Computed values

crystal  space group  system  measured  theory  remark  result
cubic GaAuNb3  P213  -  -  r2SCAN  -  theoretical E_g^SOC 0.00 eV
Li7O2Cl3  I4/mmm  -  -  PBEsol  -  ε_s 16.6
Y3Sb5O12  I-43m  -  -  r2SCAN  -  bulk elastic modulus 72 GPa
fcc calcium metal  -  -  density 1.54 g/cm³ (fcc, 293 K, macroscopic)  r2SCAN  -  mass density 1.54 g cm⁻³; electronic density of states at the Fermi level N(E_F) 1.245 per eV per atom
monoclinic Au2NaCs3As2  Pm  -  -  r2SCAN+rVV10  -  theoretical minimum direct band gap with spin-orbit coupling 1.04 eV
2H-barium nickel trioxide  -  (0001) biaxial strain, ε = -1%  -  r2SCAN  -  electron effective mass 1.42 mₑ
monoclinic C4H7CuNO5  P21/c  -  -  r2SCAN+rVV10 and HSE06  -  frequency of the most intense IR-active phonon 3118 cm^-1; intensity of the strongest IR band 2616 km/mol; IR intensity summed over all modes 9859 km/mol; highest polar LO phonon frequency 3467 cm^-1
L12 ScAl3  Pm-3m  -  -  anisotropic Eliashberg theory in r2SCAN  -  anisotropic Eliashberg T_c (r2SCAN, with any spin-orbit correction) 0.0 K
cubic aluminium antimonide  F-43m  Sb interstitial (Sb_i)  -  r2SCAN+rVV10 with HSE06 band edges  further charges may be stable  free-to-bound emission linewidth at room temperature (electron capture in charge state 0) 0.21 eV
NbSeS  R3m  -  -  r2SCAN+rVV10  -  interlayer sliding barrier 2.03 meV/Å²; interlayer sliding barrier (at the harder gap if there are two) 2.03 meV/Å²
PaPt2Al  P63/mmc  -  -  r2SCAN  -  lowest Drude plasma frequency in any crystal direction 3.28 eV; maximum plasma frequency over all directions 4.03 eV; a-axis plasma frequency 3.28 eV; ω_p (E ∥ b) 3.28 eV; c-axis plasma frequency 4.03 eV; r.m.s. velocity on the Fermi surface 3.68 10⁵ m/s
rhombohedral TiHfBa2S6  R-3m  -  -  r2SCAN  -  energy above hull (E_hull) 36 meV/atom; atomization energy per atom 5.29 eV per atom; mass density 4.77 g cm⁻³; spin-orbit-corrected formation energy per atom -2.009 eV per atom
monoclinic Cu2CeTl2Se4  C2/m  -  -  r2SCAN+rVV10  -  electron density-of-states effective mass 27 mₑ; effective density of states for electrons at room temperature 3.6e+21 cm⁻³; splitting between the lowest and second-lowest conduction bands 0.00 eV; m_h* 1.7 mₑ; valence band DOS mass 3.5 mₑ; valence-band effective DOS at room temperature 1.6e+20 cm⁻³
hexagonal Al2CuAgO4  P-6m2  -  -  HSE06  -  theoretical minimum vertical gap between the valence and conduction bands 3.39 eV; theoretical E_g^SOC 2.34 eV
TlSe-type GaInTe2  -  n-type carriers  -  r2SCAN + SOC  The undoped crystal's own electrons and holes change the coefficient by 10 μV/K or more up to 10²⁰ per cm³ at 300 K, up to 10²⁰ at 600 K and up to 10²⁰ at 900 K, and the second set's often at heavier doping and lower temperature too. Those values hang on the overlap, and on giving electrons and holes the same relaxation time. r2SCAN can close a real gap. HSE06 gives these bands a gap of 0.05 eV  maximum S²σ/τ at 600 K for abs(S) ≥ 100 μV/K 25 ×10¹⁰ W/(m K² s)
BaPtSi  P213  -  -  r2SCAN  -  11 component of the elastic stiffness tensor in Voigt notation 115 GPa; 12 component of the elastic stiffness tensor in Voigt notation 63.8 GPa; 44 component of the elastic stiffness tensor in Voigt notation 35.9 GPa